Q: What does PBEsol give for VTaB2 (space group P-6m2) (on the lattice of VTaC2)?
A: The ρ$_{0}$ × λ (∥ c) is 21.06 10⁻¹⁶ Ω m².

Q: What does PET-OMat-S (machine-learned potential) give for the Mn-Fe-Pt-Pd compound MnFe$_{6}$Pt$_{2}$Pd (space group P4mm, No. 99)?
A: The c$_{44}$ is 98.36 GPa, the Hill-averaged Poisson ratio is 0.325, the aggregate compressional wave velocity V$_{P}$ is 4.819 km/s, the S-wave velocity of the polycrystalline material is 2.452 km/s and the θ$_{D}$ from the mean sound velocity is 348.3 K.

Q: What does PBEsol give for AlB2-type LuB2 (space group P6/mmm)?
A: The c$_{33}$ is 359.6 GPa, the c$_{44}$ is 190.9 GPa, the intraband plasma frequency ω$_{p}$ (isotropic average) is 5.900 eV, the basal-plane Drude plasma energy ħω_p is 6.008 eV, the free-carrier plasma energy in the c direction is 5.678 eV and the ρ × λ (directional average) is 10.04 10⁻¹⁶ Ω m².

Task: estimate the PET-OMat-S (machine-learned potential) result for the (010) surface of Ni2Ge (space group Pnma) (7.6 Å film).
Answer: surface energy 1.57 J m-2

Q: What does PBEsol give for barium strontium chloride (Ba$_{2}$SrCl$_{6}$) (space group P$\bar{6}$2m, No. 189)?
A: The bulk modulus B$_{0}$ is 40 GPa.

Q: What does phonons at Γ and the response to a field (r²SCAN) give for gold niobium telluride (Au$_{3}$NbTe$_{4}$) (space group P$\bar{4}$3m, No. 215) (temperature: 300, bands: hse06, carriers: electrons, doping: 19)?
A: The zero-frequency dielectric constant ε(0) given to AMSET is 10.6 and the effective POP energy is 10 meV.

Task: estimate the HSE06 result for LiBe(SO$_{4}$)F (space group C222$_{1}$, No. 20).
Answer: atomic volume 11.8 A^3/atom

Task: estimate the r²SCAN+rVV10 result for H$_{4}$MnO$_{2}$Br$_{2}$ (space group C2/m, No. 12) (+3% [010] uniaxial strain) (remark: not the ground state).
Answer: largest single-site spin moment (m$_{max}$) 4.541 Bohr magnetons